compound	symmetry	method	ratio of the lowest phonon gap's upper edge to its lower (1 if there is no gap) by a learned potential	zero-point energy by a learned potential [meV per atom]	vibrational entropy at 298 K by a learned potential [J/(mol K)]	expt.
Au	P-3c1	a learned potential, harmonic, on a structure that the potential relaxed and DFT didn't	1	17.8	46.7	Au (fcc, Fm-3m): standard entropy = 47.4 J/(mol K) (298 K)